DFT results

According to r2SCAN, monoclinic Ag2PO3F (C2/c) has a stiffness matrix element C46 of -4.4 GPa.